Computed values

According to BEEF-vdW, monoclinic Mo3Se2S2 (space group No. 12) has a density of states within about 0.2 eV of the Fermi level of 0.740 states/eV per atom.
According to r2SCAN+rVV10, the (110) surface of tetragonal CuAuInAlTe4 (space group No. 82) has a surface energy of 0.7 J/m².
At the r2SCAN level, orthorhombic CoRu5Ga6 (space group No. 71) shows a field gradient Vzz (Co) of 0.98 ×10²¹ V/m², a field gradient's asymmetry (Co) of 0.69, a quadrupole coupling size (Co) of 9.91 MHz and a highest NQR line (Co) of 2.02 MHz.
According to r2SCAN, tetragonal SrMgAu2Ga (space group No. 119) has a mean Bader charge (Sr) of 1.44 e, a mean Bader charge (Mg) of 1.53 e, a mean Bader charge (Au) of -1.53 e and a mean Bader charge (Ga) of 0.10 e.
According to r2SCAN with spin–orbit coupling, hole carriers in rhombohedral HgGa2Se2 (space group No. 166) has a Seebeck coefficient at 600 K (doping 1e+18 per cm³) of 560 μV/K, a Seebeck coefficient at 600 K (doping 1e+19 per cm³) of 362 μV/K, a Seebeck coefficient at 600 K (doping 1e+20 per cm³) of 176 μV/K and a Seebeck coefficient at 600 K (doping 1e+21 per cm³) of 62 μV/K.
According to r2SCAN, orthorhombic Y2Pt8B (space group No. 38) has a volume of 17 Å³ per atom.
According to r2SCAN, hexagonal Mg3Ir3Zn2B (space group No. 189) has a states at the Fermi level per eV per atom of its element (Ir 5d) of 0.20, a states at the Fermi level per eV per atom of its element (Zn 3d) of 0.004 and a states at the Fermi level per eV per atom of its element (B 2p) of 0.12.
According to GFN1-xTB (tight binding), GaAlP2 (space group R3m) (+1.5% biaxial strain in the (0001) plane) has a volume of 22 Å³ per atom.
At the PET-OMAD-S (machine-learned potential) level, In3Ga5P2As6 (space group R3m) (+1.2% shear strain between [1-100] and [0001]) shows a lowest optical phonon at the zone centre (negative if imaginary) of 24.41 cm⁻¹.
According to r2SCAN with spin–orbit coupling, orthorhombic ZrGeTeSe3 (space group No. 36) (remark: The undoped crystal's own electrons and holes change the coefficient by 10 μV/K or more up to 10¹⁸ per cm³ at 600 K and up to 10¹⁹ at 900 K, and the second set's often at heavier doping and lower temperature too. Those values hang on the gap, and on giving electrons and holes the same relaxation time. r2SCAN usually makes a gap too narrow. HSE06 gives these bands a gap of 0.86 eV) has a undoped conductivity over relaxation time (300 K) of 3.9e-05 ×10¹⁸ per Ω m s, a undoped conductivity over relaxation time (600 K) of 0.023 ×10¹⁸ per Ω m s and a undoped conductivity over relaxation time (900 K) of 0.24 ×10¹⁸ per Ω m s.
According to r2SCAN, Mg4RhPdSi2 (space group P-6m2) has a formation energy of -0.5 eV per atom.
At the r2SCAN level, orthorhombic V12AuAl3 (space group No. 47) shows an electrons per atom (filled shells, V 3d) of 4.0, a band centre from the Fermi level (filled shells, V 3d) of -1.45 eV, an electrons per atom (filled shells, Au 5d) of 9.4, a band centre from the Fermi level (filled shells, Au 5d) of -6.08 eV, an electrons per atom (filled shells, Al 3p) of 2.6 and a band centre from the Fermi level (filled shells, Al 3p) of -2.67 eV.